First-principles data

We ran HSE06 hybrid DFT on Rb3K3CrCl8 (space group C2/m) and found that its highest Cr on-site moment magnitude within atom-centered spheres is 3.51 μ_B. When Na2LiMnCl6 (space group P1) is calculated with HSE06 hybrid DFT, the highest Mn on-site moment magnitude within atom-centered spheres is 3.76 μ_B. We ran HSE06 hybrid DFT on CaCrSi4O10 (space group P4/ncc) and found that its highest Cr on-site moment magnitude within atom-centered spheres is 3.05 μ_B. When Ti3O5 (space group Cmc21) is calculated with HSE06 hybrid DFT, the highest Ti on-site moment magnitude within atom-centered spheres is 0.66 μ_B.